Simulation summary

When a Ru_Mo center in Mo3CsS3 [P63/m] (1 in 12) is calculated with GGA-PBEsol (remark: doubtful: the moment doesn't fit the electron count, so bands are partly filled on this k-mesh), the net spin magnetization integrated over the cell is 1.331 μ_B and the maximum site-projected spin moment is 0.377 μ_B.
When Pd2Na4O [P4/nmm] is calculated with PBEsol, harmonic, the lowest Γ-point optical phonon frequency (PBEsol, negative if imaginary) is 43 1/cm, the highest zone-centre vibrational frequency in PBEsol neglecting LO–TO splitting is 359 1/cm, the minimum phonon wavenumber over wave vectors that double the unit cell (DFT-PBEsol, negative when imaginary) is 20 1/cm, the most negative phonon frequency (PBEsol, 0 if no imaginary modes) is 0 1/cm, the ω_max (PBEsol phonons) is 359 1/cm and the centroid of the PBEsol phonon density of states is 174 1/cm.
When BaBiAsO6 [P312] is calculated with r²SCAN, the max. phonon frequency is 663 1/cm, the ⟨ω_ph⟩ is 353 1/cm, the Debye temperature from the mean phonon frequency is 677 K, the largest phonon band gap is 45 1/cm, the vibrational zero-point energy is 65.6 meV per atom and the c_v at 298 K is 0.330 J/g·K.
When S on As's site in Ti2RhIrAs2 [Pm] (site 1b at 0.12 0.5 0.88) is calculated with r2SCAN with HSE06 band edges (remark: further charges may be stable), the (+/0) donor level above the valence band is 1.44 eV and the (+/0) donor level below the conduction band is 0.28 eV.
When the rhombohedral indium monoselenide (0001)/zircon-type tantalum borate (110) heterojunction is calculated with r2SCAN+rVV10 with HSE06 band edges, the hole barrier from InSe into TaBO4 is 3.81 eV and the electron barrier from TaBO4 into InSe is -0.36 eV.
When Sb2Se2Te [R-3m] is calculated with rev-vdW-DF2, the computed lowest direct bandgap is 0.172 eV.
When Li3Mg2NbO6 [Fddd] is calculated with r²SCAN, the m*_DOS (electrons) is 2.1 m_0, the conduction band effective density of states N_c at 300 K is 7.8e+19 cm^-3, the gap to the next-higher conduction band is 0.02 eV, the m_h* is 1.9 m_0, the hole DOS mass m_dh is 7.1 m_0 and the effective DOS N_v (T = 300 K) is 4.8e+20 cm^-3.
We ran r2SCAN+rVV10 with HSE06 band edges on a Co_Mg center in CdMg2Se3 [Cc] (site 4a at 0 0.08 0, in the growth that favours it most) and found that its E_form at the VBM (q = +2) is 0.16 eV, its E_form at the VBM (q = +1) is -0.11 eV, its E_form at the VBM (q = 0) is 0.23 eV and its E_form at the VBM (q = -1) is 3.03 eV.
We ran LDA on PdTe2Br6 [P-1] (at 6 GPa) and found that its computed E_g is 0.22 eV.
When Ag2AuAsSe4 [I-4] is calculated with r2SCAN+rVV10, the mass density is 6.54 g/cm3.
We ran r²SCAN on an atomically thin sheet of ScSeCl [Pmmn] (2 layers) and found that its m_h* (harmonic average over directions) is 0.368 m_0.
When non-crystalline SiO2–ZrO2 (77 mol% SiO2, 23 mol% ZrO2) is calculated with r2SCAN+rVV10 (remark: a learned potential made the glass), the harmonic specific heat at 100 K is 0.236 J/g·K, the harmonic specific heat at 150 K is 0.364 J/g·K, the harmonic specific heat at 200 K is 0.470 J/g·K, the harmonic specific heat at 250 K is 0.557 J/g·K, the harmonic specific heat at 300 K is 0.629 J/g·K and the harmonic specific heat at 400 K is 0.735 J/g·K.